First-principles data

| crystal | space group | method | Fröhlich α for holes | Fröhlich α for electrons |
|---|---|---|---|---|
| CdZn3Se4 | Amm2 | r2SCAN meta-GGA | 0.81 | 0.38 |